DFT results

compound  space group  system  theory  remark  result
C28H26N4O8  P-1  -  r2SCAN+rVV10  -  formation energy relative to the convex hull 187 meV atom⁻¹; cohesive energy of the solid 5.11 eV atom⁻¹; theoretical density 1.56 g/cm^3
ThSrRb2S4  P2/m  point defect Ba_Rb, crystallographic site 1e, x/a = 0.5, y/b = 0.5, z/c = 0  r2SCAN+rVV10 with HSE06 band edges  further charges may be stable  number of unpaired electrons in the +1 charge state 0.00; number of unpaired electrons in the 0 charge state 1